Task: estimate the r2SCAN result for Cs4PdGa5 (I4mm, No. 107).
Answer: ⟨σ_abs⟩/V over the 700–1350 nm band for a small sphere in H₂O 4.4 μm² per μm³ and ⟨σ_abs⟩/V over the 400–700 nm band for a small sphere in H₂O 20.3 μm² per μm³

Q: What does r2SCAN+rVV10 give for RbCdIn6 (P4/mmm, No. 123)?
A: The ⟨σ_abs⟩/V over the 700–1350 nm band for a small sphere in H₂O is 3.4 μm² per μm³ and the ⟨σ_abs⟩/V over the 400–700 nm band for a small sphere in H₂O is 14.8 μm² per μm³.

Q: What does r2SCAN give for pyrite-type palladium diarsenide?
A: The ⟨σ_abs⟩/V over the 700–1350 nm band for a small sphere in H₂O is 2.9 μm² per μm³ and the ⟨σ_abs⟩/V over the 400–700 nm band for a small sphere in H₂O is 8.6 μm² per μm³.

Q: What does r2SCAN+rVV10 give for NaSb7Te2 (R-3m, No. 166)?
A: The ⟨σ_abs⟩/V over the 700–1350 nm band for a small sphere in H₂O is 1.6 μm² per μm³ and the ⟨σ_abs⟩/V over the 400–700 nm band for a small sphere in H₂O is 5.1 μm² per μm³.

Q: What does PBEsol give for BaRhSn2Sb (I4mm, No. 107) (wavelength: 633, thickness: 10)?
A: The ⟨σ_abs⟩/V over the 700–1350 nm band for a small sphere in H₂O is 5.7 μm² per μm³ and the mean imaginary relative permittivity ε″ due to interband transitions in the 800–2500 nm range is 33.7.

Task: estimate the r2SCAN result for Ir3Pd3Pt4H2 (R-3m, No. 166).
Answer: ⟨σ_abs⟩/V over the 700–1350 nm band for a small sphere in H₂O 1.9 μm² per μm³ and ⟨σ_abs⟩/V over the 400–700 nm band for a small sphere in H₂O 11.4 μm² per μm³

Q: What does r2SCAN+rVV10 give for Nb3V4Pd (Im-3m, No. 229)?
A: The ⟨σ_abs⟩/V over the 700–1350 nm band for a small sphere in H₂O is 3.0 μm² per μm³ and the ⟨σ_abs⟩/V over the 400–700 nm band for a small sphere in H₂O is 11.4 μm² per μm³.

Q: What does r2SCAN give for SnSb2Te (R-3m)?
A: The ⟨σ_abs⟩/V over the 700–1350 nm band for a small sphere in H₂O is 1.2 μm² per μm³ and the ⟨σ_abs⟩/V over the 400–700 nm band for a small sphere in H₂O is 5.8 μm² per μm³.

Task: estimate the r2SCAN+rVV10 result for C15 LuRh2.
Answer: ⟨σ_abs⟩/V over the 700–1350 nm band for a small sphere in H₂O 3.0 μm² per μm³ and ⟨σ_abs⟩/V over the 400–700 nm band for a small sphere in H₂O 13.0 μm² per μm³

Q: What does r2SCAN give for Pd5CdSe (P4/mmm, No. 123)?
A: The ⟨σ_abs⟩/V over the 700–1350 nm band for a small sphere in H₂O is 3.3 μm² per μm³ and the ⟨σ_abs⟩/V over the 400–700 nm band for a small sphere in H₂O is 17.7 μm² per μm³.

Q: What does r2SCAN+rVV10 give for HgIn2Sn2 (P21/m, No. 11)?
A: The ⟨σ_abs⟩/V over the 700–1350 nm band for a small sphere in H₂O is 1.5 μm² per μm³ and the ⟨σ_abs⟩/V over the 400–700 nm band for a small sphere in H₂O is 6.9 μm² per μm³.

Task: estimate the r2SCAN result for LuMgPd2 (P4/mmm, No. 123).
Answer: ⟨σ_abs⟩/V over the 700–1350 nm band for a small sphere in H₂O 5.1 μm² per μm³ and ⟨σ_abs⟩/V over the 400–700 nm band for a small sphere in H₂O 31.5 μm² per μm³

Q: What does PBEsol give for PdGe2 (Pnnm, No. 58) (wavelength: 633, thickness: 10)?
A: The ⟨σ_abs⟩/V over the 700–1350 nm band for a small sphere in H₂O is 5.0 μm² per μm³ and the mean imaginary relative permittivity ε″ due to interband transitions in the 800–2500 nm range is 27.1.

Task: estimate the PBEsol result for Pd5HgSe (P4/mmm, No. 123) (wavelength: 633, thickness: 10).
Answer: ⟨σ_abs⟩/V over the 700–1350 nm band for a small sphere in H₂O 3.6 μm² per μm³ and mean imaginary relative permittivity ε″ due to interband transitions in the 800–2500 nm range 55.6